Simulation summary

r2SCAN with HSE06 band edges run on RbTiO(PO4) (RTP) (space group Pna21, No. 33), Ta-on-Ti substitution, site 4a at 0.13 0.5 0.57 (remark: further charges may be stable; Its formation energy is below zero at every Fermi level, so either the crystal takes up this defect in bulk, or a competing phase that would limit it isn't listed) finished: 0–0 transition energy for hole capture starting from charge state 0 = 3.63 eV, d_FC (hole capture, initial charge state 0) = 0.94 eV, mean energy of the phonons coupled to hole capture by a centre of charge 0 = 99 meV, lower-bound Huang-Rhys factor for capture of a hole by the defect with charge 0 = 9.5, ΔE_b (classical, nonradiative hole capture, q = 0) = 1.91 eV, free-to-bound emission peak (radiative hole capture, initial q = 0) = 2.69 eV
r2SCAN with HSE06 band edges run on Ga1 In1 O6 Zn3 (space group R3m, No. 160), Ga-site vacancy finished: no-phonon line energy for electron trapping by the defect in charge state -2 = 1.07 eV, relaxation energy E_rel (electron capture, initial charge -2) = 0.89 eV, average phonon energy for electron capture in charge state -2 = 44 meV, lower limit on the Huang–Rhys factor for electron capture by a center of charge -2 = 20.2, classical energy barrier to non-radiative electron capture by the defect in charge state -2 = 0.01 eV
r2SCAN+rVV10 with HSE06 band edges run on 3R-molybdenum sulfoselenide, Cr-on-Mo substitution finished: 0–0 transition energy for hole capture starting from charge state -1 = 0.81 eV, mean energy of the phonons coupled to hole capture by a centre of charge -1 = 28 meV
r2SCAN+rVV10 with HSE06 band edges run on Cd3 Se1 Te2 (space group Cc, No. 9), Se-on-Cd antisite defect, site 4a at 0.0 0.24 0.52 (remark: further charges may be stable) finished: no-phonon line energy for electron trapping by the defect in charge state +1 = 1.21 eV, relaxation energy E_rel (electron capture, initial charge +1) = 0.50 eV, average phonon energy for electron capture in charge state +1 = 15 meV, lower limit on the Huang–Rhys factor for electron capture by a center of charge +1 = 33.4, classical energy barrier to non-radiative electron capture by the defect in charge state +1 = 0.26 eV, free-to-bound emission peak (radiative electron capture, initial q = +1) = 0.72 eV
r2SCAN+rVV10 with HSE06 band edges run on 1T-zirconium disulphide, Ni-on-Zr substitution (remark: further charges may be stable) finished: 0–0 transition energy for hole capture starting from charge state -2 = 0.89 eV, d_FC (hole capture, initial charge state -2) = 0.62 eV, mean energy of the phonons coupled to hole capture by a centre of charge -2 = 24 meV, lower-bound Huang-Rhys factor for capture of a hole by the defect with charge -2 = 25.7, ΔE_b (classical, nonradiative hole capture, q = -2) = 0.03 eV
r2SCAN with HSE06 band edges run on Y3Al5O12 garnet, Y-site vacancy finished: no-phonon line energy for electron trapping by the defect in charge state -2 = 3.53 eV, relaxation energy E_rel (electron capture, initial charge -2) = 1.29 eV, average phonon energy for electron capture in charge state -2 = 66 meV, lower limit on the Huang–Rhys factor for electron capture by a center of charge -2 = 19.4, classical energy barrier to non-radiative electron capture by the defect in charge state -2 = 0.97 eV, free-to-bound emission peak (radiative electron capture, initial q = -2) = 2.24 eV
r2SCAN with HSE06 band edges run on perovskite potassium trifluoromagnesate (space group Pm-3m, No. 221), Sc-on-Mg substitution finished: 0–0 transition energy for hole capture starting from charge state 0 = 8.03 eV, d_FC (hole capture, initial charge state 0) = 1.69 eV, mean energy of the phonons coupled to hole capture by a centre of charge 0 = 58 meV, lower-bound Huang-Rhys factor for capture of a hole by the defect with charge 0 = 29.0, ΔE_b (classical, nonradiative hole capture, q = 0) = 5.93 eV, free-to-bound emission peak (radiative hole capture, initial q = 0) = 6.34 eV
r2SCAN with HSE06 band edges run on rhombohedral lanthanum gallium oxide, Ni-on-Ga substitution (remark: further charges may be stable) finished: no-phonon line energy for electron trapping by the defect in charge state 0 = 3.44 eV, relaxation energy E_rel (electron capture, initial charge 0) = 1.02 eV, average phonon energy for electron capture in charge state 0 = 72 meV, lower limit on the Huang–Rhys factor for electron capture by a center of charge 0 = 14.1, free-to-bound emission peak (radiative electron capture, initial q = 0) = 2.42 eV
r2SCAN+rVV10 with HSE06 band edges run on C20H14O2 (space group P-1, No. 2), C-site vacancy, site 2i at 0.25 0.27 0.47 finished: no-phonon line energy for electron trapping by the defect in charge state +1 = 3.32 eV, relaxation energy E_rel (electron capture, initial charge +1) = 0.15 eV, average phonon energy for electron capture in charge state +1 = 111 meV, lower limit on the Huang–Rhys factor for electron capture by a center of charge +1 = 1.4, classical energy barrier to non-radiative electron capture by the defect in charge state +1 = 16.68 eV, free-to-bound emission peak (radiative electron capture, initial q = +1) = 3.17 eV
r2SCAN with HSE06 band edges run on Cs3 H5 Zn1 (space group I4/mcm, No. 140), H-site vacancy, site 4c at 0 0 0 (remark: further charges may be stable) finished: 0–0 transition energy for hole capture starting from charge state 0 = 2.38 eV, d_FC (hole capture, initial charge state 0) = 0.51 eV, mean energy of the phonons coupled to hole capture by a centre of charge 0 = 67 meV, ΔE_b (classical, nonradiative hole capture, q = 0) = 1.73 eV, free-to-bound emission peak (radiative hole capture, initial q = 0) = 1.87 eV, emission FWHM at 300 K for hole capture in charge state 0 = 0.47 eV
r2SCAN with HSE06 band edges run on Ga4 O15 Sr6 Y2 (space group C2, No. 5), Mg-on-Ga substitution, site 4c at 0.19 0.07 0.76 finished: no-phonon line energy for electron trapping by the defect in charge state 0 = 4.19 eV, relaxation energy E_rel (electron capture, initial charge 0) = 1.35 eV, average phonon energy for electron capture in charge state 0 = 53 meV, classical energy barrier to non-radiative electron capture by the defect in charge state 0 = 1.48 eV, free-to-bound emission peak (radiative electron capture, initial q = 0) = 2.83 eV, emission linewidth at 300 K for electron capture by the 0 charge state = 0.72 eV
r2SCAN+rVV10 with HSE06 band edges run on Cd1 Mg2 Se4 Zn1 (space group I-42m, No. 121), Li-on-Mg substitution (remark: further charges may be stable) finished: no-phonon line energy for electron trapping by the defect in charge state 0 = 2.05 eV, relaxation energy E_rel (electron capture, initial charge 0) = 0.51 eV, average phonon energy for electron capture in charge state 0 = 25 meV, lower limit on the Huang–Rhys factor for electron capture by a center of charge 0 = 20.1, classical energy barrier to non-radiative electron capture by the defect in charge state 0 = 1.15 eV, free-to-bound emission peak (radiative electron capture, initial q = 0) = 1.53 eV
r2SCAN with HSE06 band edges run on Ba6SnNb4O18 (space group R-3m), Sn on Ba's site, site 6c at 0 0 0.09 (remark: further charges may be stable) finished: no-phonon line energy for electron trapping by the defect in charge state +2 = 2.73 eV, relaxation energy E_rel (electron capture, initial charge +2) = 1.45 eV, average phonon energy for electron capture in charge state +2 = 52 meV, lower limit on the Huang–Rhys factor for electron capture by a center of charge +2 = 28.1, classical energy barrier to non-radiative electron capture by the defect in charge state +2 = 0.28 eV, free-to-bound emission peak (radiative electron capture, initial q = +2) = 1.28 eV
r2SCAN with HSE06 band edges run on weberite-type Y3TaO7 (space group C2221, No. 20), Y-on-Ta antisite defect finished: no-phonon line energy for electron trapping by the defect in charge state -1 = 3.85 eV, relaxation energy E_rel (electron capture, initial charge -1) = 1.37 eV, average phonon energy for electron capture in charge state -1 = 54 meV, lower limit on the Huang–Rhys factor for electron capture by a center of charge -1 = 25.6, classical energy barrier to non-radiative electron capture by the defect in charge state -1 = 1.12 eV, free-to-bound emission peak (radiative electron capture, initial q = -1) = 2.48 eV
r2SCAN with HSE06 band edges run on Mo4 O15 Y2 (space group P21/c, No. 14), H at an interstitial site (remark: further charges may be stable) finished: 0–0 transition energy for hole capture starting from charge state 0 = 2.94 eV, d_FC (hole capture, initial charge state 0) = 1.13 eV, mean energy of the phonons coupled to hole capture by a centre of charge 0 = 87 meV, lower-bound Huang-Rhys factor for capture of a hole by the defect with charge 0 = 13.0, ΔE_b (classical, nonradiative hole capture, q = 0) = 0.72 eV, free-to-bound emission peak (radiative hole capture, initial q = 0) = 1.81 eV
r2SCAN with HSE06 band edges run on Ag1 Al1 S4 Zn2 (space group I-42m, No. 121), H at an interstitial site finished: 0–0 transition energy for hole capture starting from charge state -1 = 1.60 eV, d_FC (hole capture, initial charge state -1) = 0.83 eV, ΔE_b (classical, nonradiative hole capture, q = -1) = 0.18 eV, free-to-bound emission peak (radiative hole capture, initial q = -1) = 0.77 eV
r2SCAN+rVV10 with HSE06 band edges run on PrOBr (space group P4/nmm), Mg on Pr's site finished: no-phonon line energy for electron trapping by the defect in charge state 0 = 4.81 eV, relaxation energy E_rel (electron capture, initial charge 0) = 1.23 eV, average phonon energy for electron capture in charge state 0 = 34 meV, lower limit on the Huang–Rhys factor for electron capture by a center of charge 0 = 35.9, classical energy barrier to non-radiative electron capture by the defect in charge state 0 = 2.62 eV, free-to-bound emission peak (radiative electron capture, initial q = 0) = 3.59 eV
r2SCAN with HSE06 band edges run on beta-beryllium monoxide, Cu at an interstitial site (remark: further charges may be stable) finished: no-phonon line energy for electron trapping by the defect in charge state +2 = 6.39 eV, relaxation energy E_rel (electron capture, initial charge +2) = 1.47 eV, average phonon energy for electron capture in charge state +2 = 94 meV, classical energy barrier to non-radiative electron capture by the defect in charge state +2 = 4.10 eV, free-to-bound emission peak (radiative electron capture, initial q = +2) = 4.92 eV, emission linewidth at 300 K for electron capture by the +2 charge state = 0.90 eV
r2SCAN with HSE06 band edges run on K5 Mo4 Na3 O16 (space group P1, No. 1), Mg-on-Na substitution, site 1a at 0.7 0.36 0.08 (remark: further charges may be stable) finished: 0–0 transition energy for hole capture starting from charge state 0 = 4.12 eV, d_FC (hole capture, initial charge state 0) = 1.19 eV, mean energy of the phonons coupled to hole capture by a centre of charge 0 = 76 meV, lower-bound Huang-Rhys factor for capture of a hole by the defect with charge 0 = 15.8, ΔE_b (classical, nonradiative hole capture, q = 0) = 1.80 eV, free-to-bound emission peak (radiative hole capture, initial q = 0) = 2.93 eV
r2SCAN with HSE06 band edges run on sinoite (disilicon dinitride oxide), Fe-on-Si substitution finished: no-phonon line energy for electron trapping by the defect in charge state 0 = 4.88 eV, relaxation energy E_rel (electron capture, initial charge 0) = 0.80 eV, average phonon energy for electron capture in charge state 0 = 104 meV, lower limit on the Huang–Rhys factor for electron capture by a center of charge 0 = 7.7, classical energy barrier to non-radiative electron capture by the defect in charge state 0 = 5.20 eV, free-to-bound emission peak (radiative electron capture, initial q = 0) = 4.08 eV
HSE06 run on cubic scandium sesquioxide, Mn-on-Sc substitution, site 24d at 0.29 0 0.25 finished: 0–0 transition energy for hole capture starting from charge state -1 = 3.00 eV, d_FC (hole capture, initial charge state -1) = 1.45 eV, mean energy of the phonons coupled to hole capture by a centre of charge -1 = 62 meV, lower-bound Huang-Rhys factor for capture of a hole by the defect with charge -1 = 23.6, ΔE_b (classical, nonradiative hole capture, q = -1) = 0.41 eV, free-to-bound emission peak (radiative hole capture, initial q = -1) = 1.54 eV
r2SCAN with HSE06 band edges run on parawollastonite (CaSiO3) (space group P21/c), O vacancy, site 4e at 0.24 0.63 0.01 finished: 0–0 transition energy for hole capture starting from charge state -1 = 6.50 eV, d_FC (hole capture, initial charge state -1) = 1.04 eV, mean energy of the phonons coupled to hole capture by a centre of charge -1 = 69 meV, lower-bound Huang-Rhys factor for capture of a hole by the defect with charge -1 = 15.0, ΔE_b (classical, nonradiative hole capture, q = -1) = 7.19 eV, free-to-bound emission peak (radiative hole capture, initial q = -1) = 5.46 eV
r2SCAN with HSE06 band edges run on AlVO4 (aluminium orthovanadate) (space group C2/m, No. 12), interstitial Al finished: 0–0 transition energy for hole capture starting from charge state +2 = 2.16 eV, d_FC (hole capture, initial charge state +2) = 0.71 eV, mean energy of the phonons coupled to hole capture by a centre of charge +2 = 82 meV, lower-bound Huang-Rhys factor for capture of a hole by the defect with charge +2 = 8.6, ΔE_b (classical, nonradiative hole capture, q = +2) = 0.75 eV, free-to-bound emission peak (radiative hole capture, initial q = +2) = 1.45 eV
r2SCAN with HSE06 band edges run on Ba1 O6 Pd1 Te1 (space group P312, No. 149), Sb-on-Te substitution finished: no-phonon line energy for electron trapping by the defect in charge state 0 = 2.03 eV, relaxation energy E_rel (electron capture, initial charge 0) = 0.33 eV, average phonon energy for electron capture in charge state 0 = 54 meV, lower limit on the Huang–Rhys factor for electron capture by a center of charge 0 = 6.1, classical energy barrier to non-radiative electron capture by the defect in charge state 0 = 2.22 eV, free-to-bound emission peak (radiative electron capture, initial q = 0) = 1.71 eV
r2SCAN with HSE06 band edges run on Al1 Ga1 O3 (space group Pna21, No. 33), N-on-O substitution, site 4a at 0.02 0.68 0.06 finished: no-phonon line energy for electron trapping by the defect in charge state 0 = 3.20 eV, relaxation energy E_rel (electron capture, initial charge 0) = 1.35 eV, average phonon energy for electron capture in charge state 0 = 70 meV, lower limit on the Huang–Rhys factor for electron capture by a center of charge 0 = 19.3, classical energy barrier to non-radiative electron capture by the defect in charge state 0 = 0.63 eV, free-to-bound emission peak (radiative electron capture, initial q = 0) = 1.85 eV
DD-RSH-CAM run on hexagonal gallium mononitride, Mg-on-Ga substitution finished: no-phonon line energy for electron trapping by the defect in charge state 0 = 2.87 eV, relaxation energy E_rel (electron capture, initial charge 0) = 0.58 eV, average phonon energy for electron capture in charge state 0 = 59 meV, lower limit on the Huang–Rhys factor for electron capture by a center of charge 0 = 9.8, classical energy barrier to non-radiative electron capture by the defect in charge state 0 = 2.29 eV, free-to-bound emission peak (radiative electron capture, initial q = 0) = 2.30 eV
r2SCAN with HSE06 band edges run on Sc2(SeO3)3 (scandium(III) selenite) (space group P63/m, No. 176), Zr-on-Sc substitution finished: 0–0 transition energy for hole capture starting from charge state -1 = 3.82 eV, d_FC (hole capture, initial charge state -1) = 0.87 eV, mean energy of the phonons coupled to hole capture by a centre of charge -1 = 81 meV, ΔE_b (classical, nonradiative hole capture, q = -1) = 2.50 eV, free-to-bound emission peak (radiative hole capture, initial q = -1) = 2.95 eV, emission FWHM at 300 K for hole capture in charge state -1 = 0.65 eV
r2SCAN with HSE06 band edges run on AgZnPO4 (silver zinc phosphate) (space group P21/c, No. 14), H at an interstitial site finished: 0–0 transition energy for hole capture starting from charge state -1 = 2.47 eV, d_FC (hole capture, initial charge state -1) = 0.70 eV, mean energy of the phonons coupled to hole capture by a centre of charge -1 = 49 meV, lower-bound Huang-Rhys factor for capture of a hole by the defect with charge -1 = 14.1, ΔE_b (classical, nonradiative hole capture, q = -1) = 1.13 eV, free-to-bound emission peak (radiative hole capture, initial q = -1) = 1.78 eV
r2SCAN with HSE06 band edges run on O12 P4 Rb1 Tm1 (space group P21/c, No. 14), Cl-on-O substitution, site 4e at 0.16 0.71 0.1 finished: 0–0 transition energy for hole capture starting from charge state -1 = 4.05 eV, d_FC (hole capture, initial charge state -1) = 1.69 eV, mean energy of the phonons coupled to hole capture by a centre of charge -1 = 59 meV, ΔE_b (classical, nonradiative hole capture, q = -1) = 0.83 eV, free-to-bound emission peak (radiative hole capture, initial q = -1) = 2.37 eV, emission FWHM at 300 K for hole capture in charge state -1 = 0.82 eV
r2SCAN+rVV10 with HSE06 band edges run on Hg2 Mg1 S3 (space group Imm2, No. 44), Cr-on-Mg substitution finished: no-phonon line energy for electron trapping by the defect in charge state +2 = 0.99 eV, relaxation energy E_rel (electron capture, initial charge +2) = 0.50 eV, average phonon energy for electron capture in charge state +2 = 31 meV, lower limit on the Huang–Rhys factor for electron capture by a center of charge +2 = 16.2, classical energy barrier to non-radiative electron capture by the defect in charge state +2 = 0.12 eV, free-to-bound emission peak (radiative electron capture, initial q = +2) = 0.49 eV
r2SCAN with HSE06 band edges run on B2 Mo1 O9 Pr2 (space group P-1, No. 2), Be-on-B substitution, site 2i at 0.24 0.75 0.84 finished: no-phonon line energy for electron trapping by the defect in charge state 0 = 3.48 eV, relaxation energy E_rel (electron capture, initial charge 0) = 1.54 eV, average phonon energy for electron capture in charge state 0 = 64 meV, lower limit on the Huang–Rhys factor for electron capture by a center of charge 0 = 24.2, classical energy barrier to non-radiative electron capture by the defect in charge state 0 = 0.61 eV, free-to-bound emission peak (radiative electron capture, initial q = 0) = 1.93 eV
r2SCAN with HSE06 band edges run on Ag2 B1 In1 S4 (space group I-4, No. 82), F-on-S substitution finished: no-phonon line energy for electron trapping by the defect in charge state 0 = 1.17 eV, relaxation energy E_rel (electron capture, initial charge 0) = 0.93 eV, average phonon energy for electron capture in charge state 0 = 21 meV, lower limit on the Huang–Rhys factor for electron capture by a center of charge 0 = 43.3, classical energy barrier to non-radiative electron capture by the defect in charge state 0 = 0.02 eV